According to RPBE, GdPt (space group Pnma) has a unit cell volume of 189.0 Å³, a number of atoms in the cell of 8 and a volume per atom of 23.62 Å³.
According to r²SCAN, CdBi2O6 (space group No. 150) has a cell volume V of 375.3 Å³, a number of atoms in the cell of 27 and a volume per atom of 13.90 Å³.
At the SevenNet-l3i5+D3(BJ) (machine-learned potential) level, Pt2ZrS6 (space group No. 12) shows a unit cell volume of 340.7 Å³ and a number of atoms in the cell of 18.
According to PBEsol, Cd4MgSe5 (space group No. 160) has a unit cell volume (hexagonal axes) of 831.7 Å³, a number of atoms in the cell of 30 and a volume per atom of 27.72 Å³.
According to SevenNet-l3i5 (machine-learned potential), Ga2Ir4ZrHf (space group No. 65) has a volume of the unit cell (16 atoms) of 254.6 Å³ and a volume per atom of 15.91 Å³.
According to r²SCAN, LuHfB4 (space group No. 47) has a unit-cell volume (Z = 1) of 62.75 Å³.
At the HSE06 level, Au2ZnSiTe4 (space group I-4) shows a unit cell volume of 467.8 Å³ and a number of formula units Z of 2.
At the r2SCAN+U level, CoNiMg14O16 (space group No. 47) shows a unit cell volume of 297.6 Å³ and a number of formula units Z of 1.
At the r²SCAN level, Mg6B14O30S (space group No. 146) shows a unit cell volume (hexagonal axes) of 1362 Å³ and a number of formula units Z of 3.
According to WC, tricesium arsenide (Cs3As) (space group No. 194) has a unit cell volume (Z = 2) of 334.3 Å³.
At the HSE06 level, LN-type zinc metatitanate shows a unit cell volume (hexagonal axes, Z = 6) of 306.9 Å³.
According to PBEsol, CuBeP (space group No. 186) has a unit cell volume (Z = 2) of 79.15 Å³.
At the SevenNet-l3i5 (machine-learned potential) level, Li2AgSbBr6 (space group Fm-3m) shows a cell volume V of 1393 Å³ and a number of atoms in the cell of 40.
At the r²SCAN level, CaC2-type barium dioxide shows a cell volume of 99.54 Å³ and a number of formula units Z of 2.
According to r²SCAN, Sc3Pd2Cu (space group P4/mmm) has a volume of the unit cell of 105.4 Å³, a number of atoms in the cell of 6 and a volume per atom of 17.57 Å³.
At the r²SCAN level, Zr5ZnAl3 (space group P63/mcm) shows a unit cell volume of 355.9 Å³ and a number of formula units Z of 2.